First-principles data

[r2SCAN meta-GGA] rhombohedral TaBiBa₂O₆, no spin: crystal density = 8.01 g/cm^3, cohesive energy (E_coh) = 5.91 eV atom⁻¹
[r2SCAN meta-GGA] orthorhombic Nb₃N₅ (Pnma), no spin: crystal density = 5.72 g/cm^3, cohesive energy (E_coh) = 6.36 eV atom⁻¹
[r2SCAN+rVV10] amorphous Si50Ta50 oxide (remark: a learned potential made the glass): volumetric mass density = 4.96 g/cm^3
[r2SCAN meta-GGA] PdTe2 (R-3m): crystal density = 7.27 g/cm^3, energy above the convex hull of competing phases = 46 meV per atom, cohesive energy (E_coh) = 3.17 eV atom⁻¹, electronic density of states at the Fermi level N(E_F) = 0.38 per eV per atom [experimental value: PdTe2 (Cd(OH)2 (C6) type, P-3m1): density = 8.33 g/cm³ (single crystal, pycnometry)]
[r2SCAN meta-GGA] tetragonal GaReGe (I4mm): crystal density = 12.62 g/cm^3, energy above the convex hull of competing phases = 35 meV per atom, cohesive energy (E_coh) = 4.79 eV atom⁻¹
[r2SCAN+U] orthorhombic FeBiCaO₄ (Pca2₁): crystal density = 6.36 g/cm^3, energy above the convex hull of competing phases = 59 meV per atom
[r2SCAN meta-GGA] Sc2ZrTaN5 (P-1): crystal density = 6.40 g/cm^3, energy above the convex hull of competing phases = 33 meV per atom, cohesive energy (E_coh) = 6.86 eV atom⁻¹
[r2SCAN meta-GGA] orthorhombic SiAs₄O₁₂ (Cmmm): crystal density = 5.49 g/cm^3, energy above the convex hull of competing phases = 162 meV per atom, cohesive energy (E_coh) = 4.32 eV atom⁻¹
[r2SCAN meta-GGA] amorphous Ni59Zr34Cu7 (remark: a learned potential made the glass): mass per unit volume = 8.030 g/cm^3, energy of formation from the elements = -0.306 eV atom⁻¹
[r2SCAN meta-GGA] BaMn3Se4 (P6522): crystal density = 4.64 g/cm^3, energy above the convex hull of competing phases = 38 meV per atom, cohesive energy (E_coh) = 4.01 eV atom⁻¹
[r2SCAN meta-GGA] monoclinic YTaO₄ (yttrium tantalate) (P2₁/c): crystal density = 7.44 g/cm^3 [experimental value: YTaO4 (phase not stated): density = 7.5 g/cm³ (Nb-activated phosphor)]
[r2SCAN meta-GGA] gamma′-vanadium pentoxide: crystal density = 3.13 g/cm^3, energy above the convex hull of competing phases = 18 meV per atom, cohesive energy (E_coh) = 5.80 eV atom⁻¹ [experimental value: V2O5 (Pmmn): cohesive energy = 5.68 eV per atom (atomization enthalpy at 298 K, from measured heats, thermochemical cycle); V2O5 (orthorhombic, Pmmn): density = 3.35 g/cm³ (theoretical density)]
[r2SCAN meta-GGA] amorphous B₁₂Fe₇₈Nb₁₀ (remark: a learned potential made the glass): mass per unit volume = 7.647 g/cm^3, ⟨CN⟩ = 12.36, average bond distance = 2.564 Å, energy of formation from the elements = 0.078 eV atom⁻¹
[r2SCAN meta-GGA] tetragonal Sc₈Te (I4/mmm): crystal density = 3.74 g/cm^3
[r2SCAN+rVV10] trigonal Bi₇Rb₆Te₁₄ (P3̄m1): crystal density = 6.13 g/cm^3, energy above the convex hull of competing phases = 28 meV per atom, cohesive energy (E_coh) = 2.79 eV atom⁻¹, electronic density of states at the Fermi level N(E_F) = 0.25 per eV per atom
[r2SCAN+rVV10] AuGeSe3 (P-1): crystal density = 6.25 g/cm^3, energy above the convex hull of competing phases = 62 meV per atom, cohesive energy (E_coh) = 3.35 eV atom⁻¹